Computed values

formula & symmetry & method & remark & result \\
\hline
BeCdSn2P4 & I-4 & HSE06+SOC & - & undoped Seebeck coefficient (a, 900 K) -246 μV/K; undoped Seebeck coefficient (c, 900 K) 206 μV/K \\
CaAuScSe$_{3}$ & P2$_{1}$/m, no. 11 & r²SCAN+SOC & The undoped crystal's own electrons and holes change the coefficient by 10 μV/K or more up to 10¹⁹ per cm³ at 300 K, up to 10²⁰ at 600 K and up to 10²⁰ at 900 K, and the second set's often at heavier doping and lower temperature too. Those values hang on the gap, and on giving electrons and holes the same relaxation time. r2SCAN usually makes a gap too narrow. HSE06 gives these bands a gap of 0.18 eV & undoped Seebeck coefficient (best conducting, 300 K) 72 μV/K; undoped Seebeck coefficient (best conducting, 600 K) 69 μV/K; undoped Seebeck coefficient (best conducting, 900 K) 61 μV/K; undoped Seebeck coefficient (second, 300 K) -22 μV/K; undoped Seebeck coefficient (second, 600 K) -56 μV/K; undoped Seebeck coefficient (second, 900 K) -71 μV/K \\
TiGeTe$_{4}$ & Cmc2$_{1}$, no. 36 & r²SCAN+SOC & The undoped crystal's own electrons and holes change the coefficient by 10 μV/K or more up to 10¹⁸ per cm³ at 300 K, up to 10¹⁹ at 600 K and up to 10²⁰ at 900 K, and the second set's often at heavier doping and lower temperature too. Those values hang on the gap, and on giving electrons and holes the same relaxation time. r2SCAN usually makes a gap too narrow & undoped Seebeck coefficient (c, 300 K) 248 μV/K; undoped Seebeck coefficient (c, 600 K) 139 μV/K; undoped Seebeck coefficient (c, 900 K) 92 μV/K \\
PdS2 & C2/m & r²SCAN+SOC & The undoped crystal's own electrons and holes change the coefficient by 10 μV/K or more up to 10¹⁹ per cm³ at 300 K, up to 10²⁰ at 600 K and up to 10²⁰ at 900 K, and the second set's often at heavier doping and lower temperature too. Those values, of which some even have their sign reversed, hang on the gap, and on giving electrons and holes the same relaxation time. r2SCAN usually makes a gap too narrow. HSE06 gives these bands a gap of 0.84 eV & undoped Seebeck coefficient (300 K) -96 μV/K; undoped Seebeck coefficient (600 K) -71 μV/K; undoped Seebeck coefficient (900 K) -68 μV/K \\
Mg3HgTe4 & P-43m & r²SCAN+SOC & - & undoped Seebeck coefficient (900 K) -493 μV/K \\
paracostibite cobalt antimony sulfide & - & r²SCAN+SOC & The undoped crystal's own electrons and holes change the coefficient by 10 μV/K or more up to 10¹⁹ per cm³ at 600 K and up to 10²⁰ at 900 K, and the second set's often at heavier doping and lower temperature too. Those values, of which some even have their sign reversed, hang on the gap, and on giving electrons and holes the same relaxation time. r2SCAN usually makes a gap too narrow. HSE06 gives these bands a gap of 1.32 eV & undoped Seebeck coefficient (300 K) 188 μV/K; undoped Seebeck coefficient (600 K) -7 μV/K; undoped Seebeck coefficient (900 K) -50 μV/K \\
potassium tetrabromoplatinate(II) & P4/mmm, no. 123 & r²SCAN+SOC & The undoped crystal's own electrons and holes change the coefficient by 10 μV/K or more up to 10¹⁸ per cm³ at 900 K, and the second set's often at heavier doping and lower temperature too. Those values hang on the gap, and on giving electrons and holes the same relaxation time. r2SCAN usually makes a gap too narrow. HSE06 gives these bands a gap of 2.53 eV & undoped Seebeck coefficient (900 K) -732 μV/K \\
ordered SnTe$_{0.25}$S$_{0.75}$ & Pm, no. 6 & r²SCAN+SOC & The undoped crystal's own electrons and holes change the coefficient by 10 μV/K or more up to 10¹⁸ per cm³ at 600 K and up to 10¹⁹ at 900 K, and the second set's often at heavier doping and lower temperature too. Those values hang on the gap, and on giving electrons and holes the same relaxation time. r2SCAN usually makes a gap too narrow. HSE06 gives these bands a gap of 0.66 eV & undoped Seebeck coefficient (third, 300 K) -948 μV/K; undoped Seebeck coefficient (third, 600 K) -632 μV/K; undoped Seebeck coefficient (third, 900 K) -538 μV/K \\
AgGeSiP$_{3}$ & Cm, no. 8 & r²SCAN+SOC & The undoped crystal's own electrons and holes change the coefficient by 10 μV/K or more up to 10²⁰ per cm³ at 300 K, up to 10²⁰ at 600 K and up to 10²⁰ at 900 K, and the second set's often at heavier doping and lower temperature too. Those values, of which some even have their sign reversed, hang on the overlap, and on giving electrons and holes the same relaxation time. r2SCAN can close a real gap. HSE06 gives these bands a gap of 0.31 eV & undoped Seebeck coefficient (third, 300 K) 17 μV/K; undoped Seebeck coefficient (third, 600 K) 32 μV/K; undoped Seebeck coefficient (third, 900 K) -19 μV/K \\
cubic cesium tin bromide & - & HSE06+SOC & - & undoped Seebeck coefficient (300 K) 216 μV/K; undoped Seebeck coefficient (600 K) 161 μV/K; undoped Seebeck coefficient (900 K) 124 μV/K \\
Cu$_{2}$GeO$_{3}$ & Cc, no. 9 & r²SCAN+SOC & The undoped crystal's own electrons and holes change the coefficient by 10 μV/K or more up to 10¹⁸ per cm³ at 300 K, up to 10²⁰ at 600 K and up to 10²¹ at 900 K, and the second set's often at heavier doping and lower temperature too. Those values, of which some even have their sign reversed, hang on the gap, and on giving electrons and holes the same relaxation time. r2SCAN usually makes a gap too narrow. HSE06 gives these bands a gap of 1.53 eV & undoped Seebeck coefficient (300 K) -392 μV/K; undoped Seebeck coefficient (600 K) -243 μV/K; undoped Seebeck coefficient (900 K) -200 μV/K \\
LuPt$_{2}$B & P6$_{2}$22, no. 180 & r²SCAN+SOC & The undoped crystal's own electrons and holes change the coefficient by 10 μV/K or more up to 10²¹ per cm³ at 300 K, up to 10²¹ at 600 K and up to 10²¹ at 900 K, and the second set's often at heavier doping and lower temperature too. Those values, of which some even have their sign reversed, hang on the overlap, and on giving electrons and holes the same relaxation time. r2SCAN can close a real gap. HSE06 gives these bands no gap & undoped Seebeck coefficient (300 K) 14 μV/K; undoped Seebeck coefficient (600 K) 5 μV/K; undoped Seebeck coefficient (900 K) -11 μV/K \\
Cu$_{2}$ZnSiTe$_{2}$S$_{2}$ & C2, no. 5 & HSE06+SOC & - & undoped Seebeck coefficient (best conducting, 900 K) -501 μV/K; undoped Seebeck coefficient (second, 900 K) -547 μV/K; undoped Seebeck coefficient (third, 900 K) -502 μV/K \\
Hg$_{2}$Cd$_{2}$ZnSe$_{5}$ & I$\bar{4}$m2, no. 119 & r²SCAN+SOC & The undoped crystal's own electrons and holes change the coefficient by 10 μV/K or more up to 10¹⁹ per cm³ at 600 K and up to 10²⁰ at 900 K, and the second set's often at heavier doping and lower temperature too. Those values, of which some even have their sign reversed, hang on the gap, and on giving electrons and holes the same relaxation time. r2SCAN usually makes a gap too narrow. HSE06 gives these bands a gap of 0.68 eV & undoped Seebeck coefficient (300 K) -350 μV/K; undoped Seebeck coefficient (600 K) -186 μV/K; undoped Seebeck coefficient (900 K) -138 μV/K \\
NaMgSb & P4/nmm, no. 129 & HSE06+SOC & - & undoped Seebeck coefficient (900 K) -190 μV/K \\
chalcopyrite CuGaS2 & I-42d & r²SCAN+SOC & - & undoped Seebeck coefficient (a, 900 K) -493 μV/K; undoped Seebeck coefficient (c, 900 K) -483 μV/K \\
Ag$_{2}$CdGeTe$_{4}$ & I$\bar{4}$, no. 82 & HSE06+SOC & - & undoped Seebeck coefficient (a, 600 K) -308 μV/K; undoped Seebeck coefficient (a, 900 K) -166 μV/K; undoped Seebeck coefficient (c, 600 K) -255 μV/K; undoped Seebeck coefficient (c, 900 K) -66 μV/K \\
indium monosulfide & P$\bar{6}$m2, no. 187 & HSE06+SOC & - & undoped Seebeck coefficient (900 K) -404 μV/K \\
bismuth disulfide & C2/m, no. 12 & r²SCAN+SOC & The undoped crystal's own electrons and holes change the coefficient by 10 μV/K or more up to 10¹⁸ per cm³ at 900 K, and the second set's often at heavier doping and lower temperature too. Those values hang on the gap, and on giving electrons and holes the same relaxation time. r2SCAN usually makes a gap too narrow. HSE06 gives these bands a gap of 1.47 eV & undoped Seebeck coefficient (best conducting, 600 K) -346 μV/K; undoped Seebeck coefficient (best conducting, 900 K) -246 μV/K; undoped Seebeck coefficient (second, 600 K) -154 μV/K; undoped Seebeck coefficient (second, 900 K) -16 μV/K; undoped Seebeck coefficient (third, 600 K) -500 μV/K; undoped Seebeck coefficient (third, 900 K) -363 μV/K \\
ScPtP & Pnma, no. 62 & HSE06+SOC & - & undoped Seebeck coefficient (300 K) -7 μV/K; undoped Seebeck coefficient (600 K) -16 μV/K; undoped Seebeck coefficient (900 K) -22 μV/K \\
Cu$_{2}$CdGeTe$_{2}$S$_{2}$ & Fmm2, no. 42 & r²SCAN+SOC & The undoped crystal's own electrons and holes change the coefficient by 10 μV/K or more up to 10¹⁸ per cm³ at 300 K, up to 10¹⁹ at 600 K and up to 10²⁰ at 900 K, and the second set's often at heavier doping and lower temperature too. Those values, of which some even have their sign reversed, hang on the gap, and on giving electrons and holes the same relaxation time. r2SCAN usually makes a gap too narrow. HSE06 gives these bands a gap of 0.72 eV & undoped Seebeck coefficient (a, 300 K) 28 μV/K; undoped Seebeck coefficient (a, 600 K) 50 μV/K; undoped Seebeck coefficient (a, 900 K) 50 μV/K; undoped Seebeck coefficient (b, 300 K) -420 μV/K; undoped Seebeck coefficient (b, 600 K) -274 μV/K; undoped Seebeck coefficient (b, 900 K) -214 μV/K \\
Ruddlesden–Popper Cs$_{2}$SnI$_{2}$Cl$_{2}$ & - & r²SCAN+SOC & - & undoped Seebeck coefficient (900 K) 48 μV/K \\
SrNb$_{2}$O$_{4}$ & Pbcm, no. 57 & r²SCAN+SOC & - & undoped Seebeck coefficient (900 K) 76 μV/K \\
CsAg$_{3}$Se$_{2}$ & C2/m, no. 12 & r²SCAN+SOC & The undoped crystal's own electrons and holes change the coefficient by 10 μV/K or more up to 10¹⁸ per cm³ at 600 K and up to 10¹⁹ at 900 K, and the second set's often at heavier doping and lower temperature too. Those values, of which some even have their sign reversed, hang on the gap, and on giving electrons and holes the same relaxation time. r2SCAN usually makes a gap too narrow. HSE06 gives these bands a gap of 0.94 eV & undoped Seebeck coefficient (300 K) -414 μV/K; undoped Seebeck coefficient (600 K) -228 μV/K; undoped Seebeck coefficient (900 K) -163 μV/K \\